Within rev-vdW-DF2, Ta2TeSe3 in P3m1 is found to have a unit-cell volume (6 atoms) of 140.0 Å³ and a volume per atom of 23.34 Å³.